Calculated properties

| crystal | space group | system | theory | remark | result |
|---|---|---|---|---|---|
| Ag3Mg2 | I4/mmm, no. 139 | - | DFT-r2SCAN | - | silver 4d density of states at the Fermi energy per eV per silver atom 0.028 |
| Pd3S4 | Fd-3m, no. 227 | - | DFT-r2SCAN | - | mean Bader atomic volume of palladium 16.2 Å³; mean Bader atomic volume of sulfur 19.5 Å³ |
| RuFe3Sr4O12 | P4/mmm, no. 123 | - | r²SCAN+U | - | Ru quadrupolar coupling magnitude 18.0 MHz; position of the highest-frequency peak in the ruthenium NQR spectrum 5.39 MHz |
| BaAgTaSe4 | P21/m | - | r²SCAN+rVV10 | - | effective mass of holes normal to the (100) plane 0.84 m0; b-axis hole effective mass 1.2 m0; hole effective mass along the c axis 3.5 m0 |
| elpasolite ScNaCs2F6 | - | - | DFT-r2SCAN | - | shear modulus G 22 GPa; Young's modulus 55 GPa |
| Ga4Y3 | Cmcm, no. 63 | - | DFT-r2SCAN | - | ΔEf -0.69 eV atom⁻¹ |
| In6P3AsSb2 | P3m1, no. 156 | - | PET-OMat-S (machine-learned potential) | without LO-TO splitting | highest optical phonon frequency at Γ 295 cm-1 |
| Fm-3m SrO(100)/Pmc2_1 AlInN2(010) [wurtzite (10-10)] heterojunction | - | - | r²SCAN+rVV10 with HSE06 band edges | - | valence band offset ΔEv (positive if lower in AlInN2) -1.11 eV; conduction band offset ΔEc (positive if lower in AlInN2) 1.15 eV |
| orthorhombic perovskite calcium hafnium sulfide | - | holes | HSE06 with spin–orbit coupling | - | maximum power factor divided by relaxation time at 300 K with a Seebeck coefficient magnitude of at least 100 μV/K 4.1 ×10¹⁰ W/(m K² s); maximum power factor divided by relaxation time at 600 K with a Seebeck coefficient magnitude of at least 100 μV/K 20 ×10¹⁰ W/(m K² s) |
| ordered Mg0.25Zn0.75O | Cm, no. 8 | - | Boltzmann equation in r²SCAN | - | coherence fraction κC/(κP + κC) at 300 K from r2SCAN BTE calculations 1.00 %; lattice thermal conductivity anisotropy ratio κ_max/κ_min at 300 K (BTE, r2SCAN) 1.22; lattice contribution to the thermal conductivity along the least conducting axis at 300 K, calculated by solving the BTE with the r²SCAN functional 26.29 W m⁻¹ K⁻¹; average frequency-normalised phonon linewidth at 300 K (Boltzmann transport, r2SCAN) 0.90 %; Tr(κL)/3 (r2SCAN, T = 300 K) 28.3 W m⁻¹ K⁻¹ |
| BiSr2Br | R-3m, no. 166 | - | r²SCAN+rVV10 | - | average electron effective mass 0.24 m0 |
| simple cubic bismuth | - | - | r²SCAN+rVV10 | - | net magnetic moment μ 0.00 μB per atom |
| V2Sr3O3S4 | P6_3, no. 173 | - | DFT-r2SCAN | - | slope of Eg versus pressure -12.8 meV/GPa; calculated derivative of the band gap with respect to ln V 0.69 eV; calculated derivative of the smallest direct gap with respect to ln V 0.81 eV; volume dependence of the magnetic moment, ∂ln m/∂ln V 0.13; hydrostatic bulk modulus 53.9 GPa |
| PtCo2Y6 | Immm, no. 71 | - | DFT-r2SCAN | - | saturation magnetization 0.004 T; P(EF) 14 % |
| GeSeO | P3_1, no. 144 | - | DFT (LDA) | - | volume per atom 19.9 Å³ per atom |
| Ga3MnLa | I-4m2, no. 119 | - | DFT-r2SCAN | - | interband contribution to ε2 at 3 eV 16; interband contribution to ε2 at 5 eV 9.0 |
| Ga2ZnFeBa | P4/mmm, no. 123 | - | DFT-r2SCAN | - | Zn-site Vzz -10.4 ×10²¹ V/m²; asymmetry parameter of the electric field gradient at Zn 0.00; Zn quadrupolar coupling magnitude 30.8 MHz; position of the highest-frequency peak in the zinc NQR spectrum 9.23 MHz; Ga-site Vzz -15.5 ×10²¹ V/m²; asymmetry parameter of the electric field gradient at Ga 0.27 |
| Li2SO4·H2O | P2_1, no. 4 | - | DFT-r2SCAN | - | S-site Vzz -0.71 ×10²¹ V/m²; asymmetry parameter of the electric field gradient at S 0.22; S quadrupolar coupling magnitude 1.19 MHz; position of the highest-frequency peak in the sulfur NQR spectrum 0.602 MHz |
| MgAs2 | P2_1/m, no. 11 | - | MACE-MPA-0 (machine-learned potential) | - | frequency of the lowest Γ-point optical mode (negative values denote imaginary frequencies) 42.03 cm-1 |
| Bi2Ir3TiHf2Sb | I-4m2, no. 119 | - | DFT-r2SCAN | - | ΔEf -0.77 eV atom⁻¹ |
| PtGeTe4 | C2/m | - | r²SCAN+rVV10 | - | energy width ΔE of the hyperbolic window 0.00 eV; mean imaginary dielectric constant ε₂ due to interband transitions at wavelengths of 800 to 2500 nm 50 |
| SnAs2 | Pa-3, no. 205 | - | r²SCAN+rVV10 | - | ΔEf -0.05 eV atom⁻¹ |
| Hf2PdAl8 | P4/mmm | - | DFT-r2SCAN | - | Hf-site Vzz -3.06 ×10²¹ V/m²; asymmetry parameter of the electric field gradient at Hf 0.00; Hf quadrupolar coupling magnitude 249 MHz; position of the highest-frequency peak in the hafnium NQR spectrum 53.4 MHz; Pd-site Vzz 4.55 ×10²¹ V/m²; asymmetry parameter of the electric field gradient at Pd 0.00 |
| Cu10HfLa | Pmmm, no. 47 | - | DFT-r2SCAN | - | DOS at EF with SOC 0.60 per eV per atom; SOC-corrected cohesive energy 4.15 eV atom⁻¹ |
| Pt6VSb | P4/mmm, no. 123 | - | DFT-r2SCAN | - | DOS(EF) 0.68 per eV per atom |
| CdRhNiIn | F-43m | - | DFT-PBEsol | - | frequency of the lowest Γ-point optical mode (negative values denote imaginary frequencies) 132.2 cm-1 |
| Ti3Sb | Pm-3n, no. 223 | - | DFT-r2SCAN | - | maximum local magnetic moment 0.59 Bohr magnetons; saturation magnetization 0.42 T; modulus of the electron spin polarization P(EF) 3 %; energy change from FM to the most stable non-FM ordering 13 meV per magnetic atom |
| Hf4ScP5 | R-3m, no. 166 | - | DFT-r2SCAN | - | average Bader charge of Sc 1.67 e; average Bader charge of Hf 1.81 e; average Bader charge of P -1.78 e |
| Ga9ZnSc2 | P4/mmm, no. 123 | - | DFT-r2SCAN | - | density 6.39 g cm⁻³ |
| BiSiTe3 | R-3, no. 148 | (01-15) face, outermost layer Te, subsurface Te, Bi, Si and Te | r²SCAN+rVV10 | - | average surface stress (fxx + fyy)/2 (positive in tension) 0.2 N/m |
| Ti2WGe2 | P4/mbm | - | DFT-r2SCAN | - | 11 component of the elastic stiffness tensor in Voigt notation 279 GPa; 12 component of the elastic stiffness tensor in Voigt notation 206 GPa; 13 component of the elastic stiffness tensor in Voigt notation 102 GPa; 33 component of the elastic stiffness tensor in Voigt notation 249 GPa; 44 component of the elastic stiffness tensor in Voigt notation 121 GPa; 66 component of the elastic stiffness tensor in Voigt notation 115 GPa |
| Ir2La6O | P2_1/c, no. 14 | - | r²SCAN with the coupling to phonons | - | electronic specific heat coefficient γ calculated with r2SCAN 19.35 mJ/(mol K²) |